{"compound": "TbSb", "space_group": "Fm-3m", "method": "r2SCAN with spin–orbit coupling", "remark": "The undoped crystal's own electrons and holes change the coefficient by 10 μV/K or more up to 10²¹ per cm³ at 300 K, up to 10²¹ at 600 K and up to 10²¹ at 900 K, and the second set's often at heavier doping and lower temperature too. Those values, of which some even have their sign reversed, hang on the overlap, and on giving electrons and holes the same relaxation time. r2SCAN can close a real gap. In the DFT code and without spin-orbit coupling, HSE06 gives these bands no gap", "intrinsic Seebeck coefficient at 300 K [μV K⁻¹]": -7, "intrinsic Seebeck coefficient at 600 K [μV K⁻¹]": -13, "intrinsic Seebeck coefficient at 900 K [μV K⁻¹]": -18}
{"compound": "yttrium nitride", "space_group": "P6_3/mmc, no. 194", "method": "HSE06 with spin–orbit coupling", "intrinsic Seebeck coefficient at 900 K [μV K⁻¹]": -48}
{"compound": "AlAs2Na3", "space_group": "Ibam, no. 72", "method": "HSE06 with spin–orbit coupling", "thermoelectric power of the undoped crystal parallel to the a axis at 900 K [μV K⁻¹]": -851, "undoped thermopower at 900 K with ∇T along b [μV K⁻¹]": -812, "Sc (undoped, 900 K) [μV K⁻¹]": -528}
{"compound": "ordered GaSb0.75As0.25", "space_group": "P-43m, no. 215", "method": "HSE06 with spin–orbit coupling", "intrinsic Seebeck coefficient at 300 K [μV K⁻¹]": -142, "intrinsic Seebeck coefficient at 600 K [μV K⁻¹]": -73, "intrinsic Seebeck coefficient at 900 K [μV K⁻¹]": -50}
{"compound": "Al2Sn2Sr3", "space_group": "Immm, no. 71", "method": "HSE06 with spin–orbit coupling", "thermoelectric power of the undoped crystal parallel to the a axis at 300 K [μV K⁻¹]": -10, "thermoelectric power of the undoped crystal parallel to the a axis at 600 K [μV K⁻¹]": -19, "thermoelectric power of the undoped crystal parallel to the a axis at 900 K [μV K⁻¹]": -25, "undoped thermopower at 600 K with ∇T along b [μV K⁻¹]": 13, "undoped thermopower at 900 K with ∇T along b [μV K⁻¹]": 15}
{"compound": "ordered BeSn0.5Ge0.5As2", "space_group": "I-4, no. 82", "method": "HSE06 with spin–orbit coupling", "thermoelectric power of the undoped crystal parallel to the a axis at 600 K [μV K⁻¹]": -110, "thermoelectric power of the undoped crystal parallel to the a axis at 900 K [μV K⁻¹]": -72, "Sc (undoped, 600 K) [μV K⁻¹]": 433, "Sc (undoped, 900 K) [μV K⁻¹]": 294}
{"compound": "InAlTe2", "space_group": "I4/mcm", "method": "HSE06 with spin–orbit coupling", "thermoelectric power of the undoped crystal parallel to the a axis at 300 K [μV K⁻¹]": 169, "thermoelectric power of the undoped crystal parallel to the a axis at 600 K [μV K⁻¹]": 125, "thermoelectric power of the undoped crystal parallel to the a axis at 900 K [μV K⁻¹]": 99, "Sc (undoped, 300 K) [μV K⁻¹]": -241, "Sc (undoped, 600 K) [μV K⁻¹]": -219, "Sc (undoped, 900 K) [μV K⁻¹]": -215}
{"compound": "Ba2MgP2", "space_group": "Ibam, no. 72", "method": "HSE06 with spin–orbit coupling", "thermoelectric power of the undoped crystal parallel to the a axis at 600 K [μV K⁻¹]": -372, "thermoelectric power of the undoped crystal parallel to the a axis at 900 K [μV K⁻¹]": -326, "undoped thermopower at 900 K with ∇T along b [μV K⁻¹]": -199, "Sc (undoped, 900 K) [μV K⁻¹]": -132}
{"compound": "AuMgO2", "space_group": "Cmmm, no. 65", "method": "HSE06 with spin–orbit coupling", "thermoelectric power of the undoped crystal parallel to the a axis at 300 K [μV K⁻¹]": 619, "thermoelectric power of the undoped crystal parallel to the a axis at 600 K [μV K⁻¹]": 332, "thermoelectric power of the undoped crystal parallel to the a axis at 900 K [μV K⁻¹]": 245, "undoped thermopower at 300 K with ∇T along b [μV K⁻¹]": -250, "undoped thermopower at 600 K with ∇T along b [μV K⁻¹]": -104, "undoped thermopower at 900 K with ∇T along b [μV K⁻¹]": -57}
{"compound": "Cu2Nb8O21", "space_group": "C2/m, no. 12", "method": "r2SCAN with spin–orbit coupling", "remark": "The undoped crystal's own electrons and holes change the coefficient by 10 μV/K or more up to 10¹⁸ per cm³ at 600 K and up to 10¹⁹ at 900 K, and the second set's often at heavier doping and lower temperature too. Those values, of which some even have their sign reversed, hang on the gap, and on giving electrons and holes the same relaxation time. r2SCAN usually makes a gap too narrow. HSE06 gives these bands a gap of 2.09 eV; The holes are so heavy that they may hop rather than move in bands, which the calculation assumes", "intrinsic Seebeck coefficient at 600 K [μV K⁻¹]": -547, "intrinsic Seebeck coefficient at 900 K [μV K⁻¹]": -351}
{"compound": "Ag2BaS2Se2Sn", "space_group": "C2, no. 5", "method": "r2SCAN with spin–orbit coupling", "remark": "The undoped crystal's own electrons and holes change the coefficient by 10 μV/K or more up to 10¹⁸ per cm³ at 900 K, and the second set's often at heavier doping and lower temperature too. Those values hang on the gap, and on giving electrons and holes the same relaxation time. r2SCAN usually makes a gap too narrow. HSE06 gives these bands a gap of 1.10 eV", "undoped thermopower at 300 K with ∇T along the direction of best electrical conduction [μV K⁻¹]": -308, "undoped thermopower at 600 K with ∇T along the direction of best electrical conduction [μV K⁻¹]": -169, "undoped thermopower at 900 K with ∇T along the direction of best electrical conduction [μV K⁻¹]": -97, "thermopower S at 300 K (undoped, direction of second-highest electrical conductivity) [μV K⁻¹]": 10, "thermopower S at 600 K (undoped, direction of second-highest electrical conductivity) [μV K⁻¹]": 36, "thermopower S at 900 K (undoped, direction of second-highest electrical conductivity) [μV K⁻¹]": 74}
{"compound": "Cu2ZnSiSe3S", "space_group": "Cm", "method": "r2SCAN with spin–orbit coupling", "remark": "The undoped crystal's own electrons and holes change the coefficient by 10 μV/K or more up to 10¹⁸ per cm³ at 900 K, and the second set's often at heavier doping and lower temperature too. Those values hang on the gap, and on giving electrons and holes the same relaxation time. r2SCAN usually makes a gap too narrow. HSE06 gives these bands a gap of 1.75 eV", "intrinsic Seebeck coefficient at 600 K [μV K⁻¹]": -564, "intrinsic Seebeck coefficient at 900 K [μV K⁻¹]": -386}
{"compound": "MoS2Se4W2", "space_group": "P3m1, no. 156", "method": "HSE06 with spin–orbit coupling", "intrinsic Seebeck coefficient at 600 K [μV K⁻¹]": -201, "intrinsic Seebeck coefficient at 900 K [μV K⁻¹]": -164}
{"compound": "AgAuBaGeSe4", "space_group": "C2, no. 5", "method": "HSE06 with spin–orbit coupling", "undoped thermopower at 600 K with ∇T along the direction of best electrical conduction [μV K⁻¹]": 373, "undoped thermopower at 900 K with ∇T along the direction of best electrical conduction [μV K⁻¹]": 262, "thermopower S at 600 K (undoped, direction of second-highest electrical conductivity) [μV K⁻¹]": -103, "thermopower S at 900 K (undoped, direction of second-highest electrical conductivity) [μV K⁻¹]": -65, "Seebeck coefficient S of the undoped material at 600 K along the principal axis of lowest conductivity [μV K⁻¹]": -95, "Seebeck coefficient S of the undoped material at 900 K along the principal axis of lowest conductivity [μV K⁻¹]": -74}
{"compound": "BiTe2", "space_group": "C2/m, no. 12", "method": "HSE06 with spin–orbit coupling", "intrinsic Seebeck coefficient at 300 K [μV K⁻¹]": -54, "intrinsic Seebeck coefficient at 600 K [μV K⁻¹]": -22, "intrinsic Seebeck coefficient at 900 K [μV K⁻¹]": 0}
{"compound": "Cu2SeSnTe3Zn", "space_group": "Cm, no. 8", "method": "HSE06 with spin–orbit coupling", "Seebeck coefficient S of the undoped material at 300 K along the principal axis of lowest conductivity [μV K⁻¹]": -254, "Seebeck coefficient S of the undoped material at 600 K along the principal axis of lowest conductivity [μV K⁻¹]": -151, "Seebeck coefficient S of the undoped material at 900 K along the principal axis of lowest conductivity [μV K⁻¹]": -120}
{"compound": "AlLaTe2", "space_group": "Pm, no. 6", "method": "HSE06 with spin–orbit coupling", "undoped thermopower at 300 K with ∇T along the direction of best electrical conduction [μV K⁻¹]": 688, "undoped thermopower at 600 K with ∇T along the direction of best electrical conduction [μV K⁻¹]": 387, "undoped thermopower at 900 K with ∇T along the direction of best electrical conduction [μV K⁻¹]": 275, "thermopower S at 300 K (undoped, direction of second-highest electrical conductivity) [μV K⁻¹]": -134, "thermopower S at 600 K (undoped, direction of second-highest electrical conductivity) [μV K⁻¹]": -164, "thermopower S at 900 K (undoped, direction of second-highest electrical conductivity) [μV K⁻¹]": -164}
{"compound": "Cd5OS4", "space_group": "I-4m2", "method": "r2SCAN with spin–orbit coupling", "remark": "The undoped crystal's own electrons and holes change the coefficient by 10 μV/K or more up to 10¹⁸ per cm³ at 900 K, and the second set's often at heavier doping and lower temperature too. Those values hang on the gap, and on giving electrons and holes the same relaxation time. r2SCAN usually makes a gap too narrow", "thermoelectric power of the undoped crystal parallel to the a axis at 900 K [μV K⁻¹]": -475, "Sc (undoped, 900 K) [μV K⁻¹]": -601}
{"compound": "naldrettite (Pd2Sb)", "method": "r2SCAN with spin–orbit coupling", "remark": "The undoped crystal's own electrons and holes change the coefficient by 10 μV/K or more up to 10²¹ per cm³ at 300 K, up to 10²¹ at 600 K and up to 10²¹ at 900 K, and the second set's often at heavier doping and lower temperature too. Those values, of which some even have their sign reversed, hang on the overlap, and on giving electrons and holes the same relaxation time. HSE06 gives these bands no gap", "intrinsic Seebeck coefficient at 300 K [μV K⁻¹]": -2, "intrinsic Seebeck coefficient at 600 K [μV K⁻¹]": 2, "intrinsic Seebeck coefficient at 900 K [μV K⁻¹]": 7}
{"compound": "Ba4In6O13", "space_group": "Iba2, no. 45", "method": "r2SCAN with spin–orbit coupling", "remark": "The undoped crystal's own electrons and holes change the coefficient by 10 μV/K or more up to 10¹⁸ per cm³ at 900 K, and the second set's often at heavier doping and lower temperature too. Those values hang on the gap, and on giving electrons and holes the same relaxation time. r2SCAN usually makes a gap too narrow. HSE06 gives these bands a gap of 1.65 eV", "thermoelectric power of the undoped crystal parallel to the a axis at 600 K [μV K⁻¹]": -159, "thermoelectric power of the undoped crystal parallel to the a axis at 900 K [μV K⁻¹]": -110, "undoped thermopower at 600 K with ∇T along b [μV K⁻¹]": -854, "undoped thermopower at 900 K with ∇T along b [μV K⁻¹]": -612, "Sc (undoped, 600 K) [μV K⁻¹]": -99, "Sc (undoped, 900 K) [μV K⁻¹]": -60}
{"compound": "AsNdPd", "space_group": "P6_3/mmc, no. 194", "method": "HSE06", "thermoelectric power of the undoped crystal parallel to the a axis at 300 K [μV K⁻¹]": -4, "thermoelectric power of the undoped crystal parallel to the a axis at 600 K [μV K⁻¹]": 1, "thermoelectric power of the undoped crystal parallel to the a axis at 900 K [μV K⁻¹]": 7, "Sc (undoped, 300 K) [μV K⁻¹]": -59, "Sc (undoped, 600 K) [μV K⁻¹]": -97, "Sc (undoped, 900 K) [μV K⁻¹]": -115}
{"compound": "GST", "space_group": "Cm, no. 8", "method": "HSE06 with spin–orbit coupling", "Seebeck coefficient S of the undoped material at 300 K along the principal axis of lowest conductivity [μV K⁻¹]": 20, "Seebeck coefficient S of the undoped material at 600 K along the principal axis of lowest conductivity [μV K⁻¹]": 66, "Seebeck coefficient S of the undoped material at 900 K along the principal axis of lowest conductivity [μV K⁻¹]": 98}
{"compound": "Sc4OsCl4", "space_group": "C2/c", "method": "HSE06 with spin–orbit coupling", "undoped thermopower at 600 K with ∇T along the direction of best electrical conduction [μV K⁻¹]": 850, "undoped thermopower at 900 K with ∇T along the direction of best electrical conduction [μV K⁻¹]": 632, "thermopower S at 600 K (undoped, direction of second-highest electrical conductivity) [μV K⁻¹]": -1088, "thermopower S at 900 K (undoped, direction of second-highest electrical conductivity) [μV K⁻¹]": -796, "Seebeck coefficient S of the undoped material at 600 K along the principal axis of lowest conductivity [μV K⁻¹]": -1089, "Seebeck coefficient S of the undoped material at 900 K along the principal axis of lowest conductivity [μV K⁻¹]": -778}
{"compound": "marcasite-type RuSb2", "space_group": "Pnnm", "method": "r2SCAN with spin–orbit coupling", "remark": "The undoped crystal's own electrons and holes change the coefficient by 10 μV/K or more up to 10¹⁸ per cm³ at 300 K, up to 10²⁰ at 600 K and up to 10²⁰ at 900 K, and the second set's often at heavier doping and lower temperature too. Those values hang on the gap, and on giving electrons and holes the same relaxation time. HSE06 gives these bands a gap of 0.52 eV", "Sc (undoped, 300 K) [μV K⁻¹]": -57, "Sc (undoped, 600 K) [μV K⁻¹]": -27, "Sc (undoped, 900 K) [μV K⁻¹]": -20}